DFT-r2SCAN run on Al2Se2Te (I41md, tetragonal), -4.5% uniaxial strain along [100], other dimensions held (remark: without LO-TO splitting) finished: highest Γ-point phonon frequency = 443 cm-1
DFT-HSE06 run on ordered Cd0.2Zn0.8O (R3m, rhombohedral), +2% biaxial strain in the (0001) plane (remark: without LO-TO splitting) finished: highest Γ-point phonon frequency = 575 cm-1
PBEsol+U run on cubic perovskite FeBaO3, at 6 GPa (remark: without LO-TO splitting) finished: highest Γ-point phonon frequency = 491 cm-1
DFT-r2SCAN run on MnP-type ZrTe (Pnma) (remark: without LO-TO splitting) finished: highest Γ-point phonon frequency = 207 cm-1
DFT-PBEsol run on Hg2Cd2SSe3 (P3m1, trigonal) (remark: without LO-TO splitting) finished: highest Γ-point phonon frequency = 265 cm-1
DFT-PBEsol run on Mo5V2Ta (I4/mmm, tetragonal) (remark: without LO-TO splitting) finished: highest Γ-point phonon frequency = 282 cm-1
PET-OMAD-S (machine-learned potential) run on Mg5SrSb4 (P-3m1, trigonal) (remark: without LO-TO splitting) finished: highest Γ-point phonon frequency = 243 cm-1
SevenNet-0 (machine-learned potential) run on IrSbP (P21/c, monoclinic) (remark: without LO-TO splitting) finished: highest Γ-point phonon frequency = 354 cm-1
SevenNet-l3i5 (machine-learned potential) run on RbCrS2 (R3m), +1% biaxial strain in the (10-10) plane (remark: without LO-TO splitting) finished: highest Γ-point phonon frequency = 290 cm-1
DFT-r2SCAN run on GaMo4Te4Se4 (F-43m) (remark: without LO-TO splitting) finished: highest Γ-point phonon frequency = 322 cm-1
PET-OMAD-S (machine-learned potential) run on InBNP (P3m1, trigonal) (remark: without LO-TO splitting) finished: highest Γ-point phonon frequency = 898 cm-1
r²SCAN+U run on manganese selenate (Pnma, orthorhombic) (remark: without LO-TO splitting) finished: highest Γ-point phonon frequency = 923 cm-1
BLYP+D3 run on Al2Te2ClBr (Cm) (remark: without LO-TO splitting) finished: highest Γ-point phonon frequency = 497 cm-1
rVV10 run on InSiS3 (P-31m, trigonal), -0.5% biaxial strain in the (0001) plane (remark: without LO-TO splitting) finished: highest Γ-point phonon frequency = 552 cm-1
DFT-PBEsol run on GaRhTiMg (F-43m, cubic) (remark: without LO-TO splitting) finished: highest Γ-point phonon frequency = 342 cm-1
DFT-HSE06 run on strontium orthoplumbate (Cmce, orthorhombic) (remark: without LO-TO splitting) finished: highest Γ-point phonon frequency = 661 cm-1